DFT results

Compound	Symmetry	Functional	Result
CoNi2Ga4	I4/mmm	r²SCAN	interband part of Im ε(ω) at a photon energy of 3 eV 9.5; interband part of Im ε(ω) at a photon energy of 5 eV 12
Zr5Co2Au2	No. 64	r²SCAN	interband part of Im ε(ω) at a photon energy of 0.5 eV 82; interband part of Im ε(ω) at a photon energy of 0.75 eV 61; interband part of Im ε(ω) at a photon energy of 1 eV 43; interband part of Im ε(ω) at a photon energy of 1.25 eV 34; interband part of Im ε(ω) at a photon energy of 1.5 eV 33; interband part of Im ε(ω) at a photon energy of 2 eV 24
La3Pt13B2	P6/mmm	r²SCAN	interband part of Im ε(ω) at a photon energy of 0.5 eV 72; interband part of Im ε(ω) at a photon energy of 0.75 eV 57; interband part of Im ε(ω) at a photon energy of 1 eV 43; interband part of Im ε(ω) at a photon energy of 1.25 eV 43; interband part of Im ε(ω) at a photon energy of 1.5 eV 33; interband part of Im ε(ω) at a photon energy of 2 eV 23
Mg10Zn3Ga3	No. 189	r²SCAN	interband part of Im ε(ω) at a photon energy of 3 eV 6.8; interband part of Im ε(ω) at a photon energy of 5 eV 1.7
Ta2Cr3B4	P21/c	r²SCAN	interband part of Im ε(ω) at a photon energy of 0.5 eV 98; interband part of Im ε(ω) at a photon energy of 0.75 eV 63; interband part of Im ε(ω) at a photon energy of 1 eV 42; interband part of Im ε(ω) at a photon energy of 1.25 eV 30; interband part of Im ε(ω) at a photon energy of 1.5 eV 26; interband part of Im ε(ω) at a photon energy of 2 eV 20
Sc6SiSe2S3	C2/m	r²SCAN	interband part of Im ε(ω) at a photon energy of 3 eV 7.2; interband part of Im ε(ω) at a photon energy of 5 eV 6.5
ZrMnSi2	No. 71	r²SCAN	interband part of Im ε(ω) at a photon energy of 3 eV 16; interband part of Im ε(ω) at a photon energy of 5 eV 13
Ca3Pd7Ag2	R-3m	r²SCAN	interband part of Im ε(ω) at a photon energy of 0.5 eV 38; interband part of Im ε(ω) at a photon energy of 0.75 eV 31; interband part of Im ε(ω) at a photon energy of 1 eV 40; interband part of Im ε(ω) at a photon energy of 1.25 eV 39; interband part of Im ε(ω) at a photon energy of 1.5 eV 30; interband part of Im ε(ω) at a photon energy of 2 eV 18
Ca2Ni3Cu4	Fmmm	r²SCAN	interband part of Im ε(ω) at a photon energy of 3 eV 8.3; interband part of Im ε(ω) at a photon energy of 5 eV 6.9
platinum monoboride	No. 2	r²SCAN	interband part of Im ε(ω) at a photon energy of 3 eV 16; interband part of Im ε(ω) at a photon energy of 5 eV 11
ZnGa5Al4	No. 79	r²SCAN	interband part of Im ε(ω) at a photon energy of 0.5 eV 189; interband part of Im ε(ω) at a photon energy of 0.75 eV 146; interband part of Im ε(ω) at a photon energy of 1 eV 98; interband part of Im ε(ω) at a photon energy of 1.25 eV 79; interband part of Im ε(ω) at a photon energy of 1.5 eV 60; interband part of Im ε(ω) at a photon energy of 2 eV 26
Cu2ZnSnTe3Se	Cm	r2SCAN+rVV10	interband part of Im ε(ω) at a photon energy of 3 eV 6.3; interband part of Im ε(ω) at a photon energy of 5 eV 9.2
La4PSe3	Cmmm	r2SCAN+rVV10	interband part of Im ε(ω) at a photon energy of 3 eV 3.6; interband part of Im ε(ω) at a photon energy of 5 eV 6.9
Ca2Au3Sn	No. 69	r²SCAN	interband part of Im ε(ω) at a photon energy of 0.5 eV 59; interband part of Im ε(ω) at a photon energy of 0.75 eV 42; interband part of Im ε(ω) at a photon energy of 1 eV 32; interband part of Im ε(ω) at a photon energy of 1.25 eV 23; interband part of Im ε(ω) at a photon energy of 1.5 eV 24; interband part of Im ε(ω) at a photon energy of 2 eV 7.5
MgRh14Ir	No. 123	r²SCAN	interband part of Im ε(ω) at a photon energy of 3 eV 15; interband part of Im ε(ω) at a photon energy of 5 eV 4.2
La2Cu2Al	No. 71	r²SCAN	interband part of Im ε(ω) at a photon energy of 3 eV 7.2; interband part of Im ε(ω) at a photon energy of 5 eV 7.2
Ca2Au3Ga4Sn	No. 115	r²SCAN	interband part of Im ε(ω) at a photon energy of 3 eV 13; interband part of Im ε(ω) at a photon energy of 5 eV 5.2
Ag5Zn2Ga2	P-1	r²SCAN	interband part of Im ε(ω) at a photon energy of 0.5 eV 114; interband part of Im ε(ω) at a photon energy of 0.75 eV 72; interband part of Im ε(ω) at a photon energy of 1 eV 49; interband part of Im ε(ω) at a photon energy of 1.25 eV 35; interband part of Im ε(ω) at a photon energy of 1.5 eV 26; interband part of Im ε(ω) at a photon energy of 2 eV 18
Sc2CuSb4	No. 115	r²SCAN	interband part of Im ε(ω) at a photon energy of 3 eV 16; interband part of Im ε(ω) at a photon energy of 5 eV 6.8
PtAuZn2	Pmm2	r²SCAN	interband part of Im ε(ω) at a photon energy of 0.5 eV 33; interband part of Im ε(ω) at a photon energy of 0.75 eV 35; interband part of Im ε(ω) at a photon energy of 1 eV 38; interband part of Im ε(ω) at a photon energy of 1.25 eV 18; interband part of Im ε(ω) at a photon energy of 1.5 eV 9.7; interband part of Im ε(ω) at a photon energy of 2 eV 9.1
HfNiAs	P-6m2	r²SCAN	interband part of Im ε(ω) at a photon energy of 0.5 eV 3.5; interband part of Im ε(ω) at a photon energy of 0.75 eV 6.1; interband part of Im ε(ω) at a photon energy of 1 eV 12; interband part of Im ε(ω) at a photon energy of 1.25 eV 16; interband part of Im ε(ω) at a photon energy of 1.5 eV 21; interband part of Im ε(ω) at a photon energy of 2 eV 14
LaPd2Zn	No. 166	r²SCAN	interband part of Im ε(ω) at a photon energy of 3 eV 11; interband part of Im ε(ω) at a photon energy of 5 eV 6.2
Sc4Rh2Ag	No. 166	r²SCAN	interband part of Im ε(ω) at a photon energy of 0.5 eV 38; interband part of Im ε(ω) at a photon energy of 0.75 eV 33; interband part of Im ε(ω) at a photon energy of 1 eV 24; interband part of Im ε(ω) at a photon energy of 1.25 eV 25; interband part of Im ε(ω) at a photon energy of 1.5 eV 21; interband part of Im ε(ω) at a photon energy of 2 eV 12
La2Pd3GaSn4	No. 115	r²SCAN	interband part of Im ε(ω) at a photon energy of 3 eV 12; interband part of Im ε(ω) at a photon energy of 5 eV 8.2
Sc2RuAu	No. 123	r²SCAN	interband part of Im ε(ω) at a photon energy of 3 eV 14; interband part of Im ε(ω) at a photon energy of 5 eV 8.5
Ba4PtCu3	No. 25	r²SCAN	interband part of Im ε(ω) at a photon energy of 0.5 eV 27; interband part of Im ε(ω) at a photon energy of 0.75 eV 19; interband part of Im ε(ω) at a photon energy of 1 eV 20; interband part of Im ε(ω) at a photon energy of 1.25 eV 20; interband part of Im ε(ω) at a photon energy of 1.5 eV 17; interband part of Im ε(ω) at a photon energy of 2 eV 11
Pd2Pt5In	No. 55	r²SCAN	interband part of Im ε(ω) at a photon energy of 3 eV 11; interband part of Im ε(ω) at a photon energy of 5 eV 4.9
TaV4Fe5	No. 123	r²SCAN	interband part of Im ε(ω) at a photon energy of 3 eV 23; interband part of Im ε(ω) at a photon energy of 5 eV 9.9
Y2TaIr4Ga3	No. 115	r²SCAN	interband part of Im ε(ω) at a photon energy of 0.5 eV 40; interband part of Im ε(ω) at a photon energy of 0.75 eV 44; interband part of Im ε(ω) at a photon energy of 1 eV 29; interband part of Im ε(ω) at a photon energy of 1.25 eV 22; interband part of Im ε(ω) at a photon energy of 1.5 eV 26; interband part of Im ε(ω) at a photon energy of 2 eV 18
ScAgGa	No. 194	r²SCAN	interband part of Im ε(ω) at a photon energy of 3 eV 11; interband part of Im ε(ω) at a photon energy of 5 eV 8.7
NiIrSi2	Pmm2	r²SCAN	interband part of Im ε(ω) at a photon energy of 0.5 eV 3.4; interband part of Im ε(ω) at a photon energy of 0.75 eV 7.8; interband part of Im ε(ω) at a photon energy of 1 eV 17; interband part of Im ε(ω) at a photon energy of 1.25 eV 19; interband part of Im ε(ω) at a photon energy of 1.5 eV 17; interband part of Im ε(ω) at a photon energy of 2 eV 16
CaMgBi2	No. 139	r2SCAN+rVV10	interband part of Im ε(ω) at a photon energy of 0.5 eV 8.3; interband part of Im ε(ω) at a photon energy of 0.75 eV 5.5; interband part of Im ε(ω) at a photon energy of 1 eV 5.7; interband part of Im ε(ω) at a photon energy of 1.25 eV 3.1; interband part of Im ε(ω) at a photon energy of 1.5 eV 2.9; interband part of Im ε(ω) at a photon energy of 2 eV 5.0